DFT results

compound, symmetry, functional, unit cell volume (Z = 2) [Å³], volume per atom [Å³]
Ir₃Ga, P6₃/mmc, r2SCAN, 113.8, 14.23